Computed values

| Formula | Symmetry | Method | Result |
|---|---|---|---|
| Sr2Ni2Ge | C2/c | DFT-r2SCAN | nearest neighbours (Ni–Ge) 2.40 Å; nearest neighbours (Sr–Ni) 3.06 Å |
| W3NiRh4 | I4/mmm | DFT-r2SCAN | nearest neighbours (Ni–Rh) 2.65 Å; nearest neighbours (W–Rh) 2.65 Å |
| La4AuTeSe2 | P2/m | r2SCAN+rVV10 | nearest neighbours (La–Se) 3.02 Å; nearest neighbours (La–Au) 3.08 Å; nearest neighbours (La–Te) 3.19 Å |
| CaInSn4 | Cmmm | DFT-r2SCAN | nearest neighbours (Sn–Sn) 3.01 Å; nearest neighbours (In–Sn) 3.29 Å; nearest neighbours (Ca–Sn) 3.37 Å |
| RaRu2O6 | P-31m | DFT-r2SCAN | nearest neighbours (Ru–O) 1.94 Å; nearest neighbours (Ra–O) 2.75 Å |
| USbN | P4/nmm | DFT-r2SCAN | nearest neighbours (U–N) 2.26 Å; nearest neighbours (Sb–Sb) 3.15 Å |
| PdS6Br2 | P-1 | r2SCAN+rVV10 | nearest neighbours (S–S) 2.05 Å; nearest neighbours (Pd–S) 2.30 Å; nearest neighbours (Pd–Br) 2.46 Å |
| La6MoO12 | R-3 | DFT-r2SCAN | nearest neighbours (Mo–O) 1.95 Å; nearest neighbours (La–O) 2.33 Å |
| Nd6N3S4Cl | Pnma | DFT-r2SCAN | nearest neighbours (Nd–N) 2.19 Å; nearest neighbours (Nd–S) 2.73 Å; nearest neighbours (Nd–Cl) 3.01 Å |
| Mg2Au4ZnSn | R-3m | DFT-r2SCAN | nearest neighbours (Au–Zn) 2.70 Å; nearest neighbours (Mg–Au) 2.72 Å; nearest neighbours (Au–Sn) 2.92 Å |
| Pd2Se3 | Pmmn | r2SCAN+rVV10 | nearest neighbours (Se–Se) 2.38 Å; nearest neighbours (Pd–Se) 2.44 Å |
| SbSe2 | P-3m1 | r2SCAN+rVV10 | nearest neighbours (Sb–Se) 2.78 Å |
| CaMgRh2Ge2 | P4mm | DFT-r2SCAN | nearest neighbours (Rh–Ge) 2.48 Å; nearest neighbours (Mg–Rh) 2.86 Å; nearest neighbours (Ca–Ge) 2.97 Å |
| BaSrLaNbO6 | P222 | DFT-r2SCAN | nearest neighbours (Nb–O) 1.99 Å; nearest neighbours (La–O) 2.36 Å; nearest neighbours (Sr–O) 2.50 Å; nearest neighbours (Ba–O) 2.70 Å |
| C24H24N10O8Zn | P-1 | r2SCAN+rVV10 | nearest neighbours (O–H) 0.97 Å; nearest neighbours (C–H) 1.08 Å; nearest neighbours (O–N) 1.24 Å; nearest neighbours (C–N) 1.29 Å; nearest neighbours (C–C) 1.38 Å; nearest neighbours (Zn–O) 2.09 Å |
| Sc3Pt4Al4 | Immm | DFT-r2SCAN | nearest neighbours (Pt–Al) 2.51 Å; nearest neighbours (Sc–Pt) 2.91 Å |
| Sr4Rh | Cmce | r2SCAN+rVV10 | nearest neighbours (Sr–Rh) 2.88 Å |
| Ti3NiGa2 | P4/mmm | DFT-r2SCAN | nearest neighbours (Ti–Ni) 2.62 Å; nearest neighbours (Ga–Ga) 2.78 Å; nearest neighbours (Ti–Ti) 2.78 Å |
| Ba2Ag4InSn3 | P-4m2 | DFT-r2SCAN | nearest neighbours (Ag–Sn) 2.78 Å; nearest neighbours (Ag–In) 2.86 Å; nearest neighbours (Ba–Sn) 3.67 Å |
| TiFeC | P-62m | DFT-r2SCAN | nearest neighbours (Fe–C) 2.06 Å; nearest neighbours (Ti–C) 2.30 Å |
| Ca2Fe12As7 | Pm | DFT-r2SCAN | nearest neighbours (Fe–As) 2.35 Å; nearest neighbours (Ca–As) 2.86 Å |
| YbNiAl2 | Cmcm | DFT-r2SCAN | nearest neighbours (Ni–Al) 2.44 Å; nearest neighbours (Yb–Ni) 2.76 Å |
| Ba2AgZn | Amm2 | DFT-r2SCAN | nearest neighbours (Ag–Zn) 2.83 Å; nearest neighbours (Ba–Ag) 3.38 Å; nearest neighbours (Ba–Zn) 3.40 Å |
| NaLiHfO3 | C2/c | DFT-r2SCAN | nearest neighbours (Li–O) 2.01 Å; nearest neighbours (Hf–O) 2.08 Å; nearest neighbours (Na–O) 2.26 Å |
| HfPtSi2 | Cmcm | DFT-r2SCAN | nearest neighbours (Si–Si) 2.33 Å; nearest neighbours (Pt–Si) 2.34 Å; nearest neighbours (Hf–Si) 2.77 Å |
| Mg3ZnAl | C2/m | DFT-r2SCAN | nearest neighbours (Zn–Al) 2.66 Å; nearest neighbours (Mg–Zn) 2.73 Å |
| Ba2ZnAl7 | P-4m2 | DFT-r2SCAN | nearest neighbours (Al–Al) 2.69 Å; nearest neighbours (Zn–Al) 2.69 Å; nearest neighbours (Ba–Al) 3.48 Å |
| Tl2AgCuS2 | Ibam | r2SCAN+rVV10 | nearest neighbours (Cu–S) 2.41 Å; nearest neighbours (Ag–S) 2.65 Å; nearest neighbours (Tl–S) 3.01 Å |
| K3Cu2HP4O14 | P-1 | DFT-r2SCAN | nearest neighbours (H–O) 1.20 Å; nearest neighbours (P–O) 1.50 Å; nearest neighbours (Cu–O) 1.94 Å; nearest neighbours (K–O) 2.71 Å |
| CaP2S6 | C2/c | DFT-r2SCAN | nearest neighbours (P–S) 1.96 Å; nearest neighbours (Ca–S) 2.81 Å |
| ScNi2Al3 | P6/mmm | DFT-r2SCAN | nearest neighbours (Ni–Al) 2.43 Å; nearest neighbours (Sc–Ni) 2.70 Å; nearest neighbours (Sc–Al) 3.06 Å |
| La3Ag2Zn2Si4 | Immm | DFT-r2SCAN | nearest neighbours (Si–Si) 2.38 Å; nearest neighbours (Ag–Si) 2.50 Å; nearest neighbours (Zn–Si) 2.55 Å; nearest neighbours (La–Ag) 3.24 Å; nearest neighbours (La–Si) 3.26 Å |